crystal & space group & method & volume of the unit cell (Z = 2) [Å³] \\
\hline
ZrNi2Si2 & I4/mmm & r²SCAN & 135.6 \\